| formula | symmetry | case | theory | direction-averaged phonon thermal conductivity of the isotopically pure crystal at 300 K from the Boltzmann transport equation with r2SCAN [W m-1 K-1] | four-phonon (4ph) share of scattering among the phonons responsible for heat transport at 300 K from the Peierls–Boltzmann equation in r2SCAN [%] | phonon mean-free-path at a normalised accumulated thermal conductivity of 0.5 at 300 K (Peierls–Boltzmann equation, r²SCAN) [nm] |
|---|---|---|---|---|---|---|
| Sr₃Nb₄O₈Te | P2₁/m | temperature: 300 | DFT-r2SCAN | 8.33 | 5.0 | 19.2 |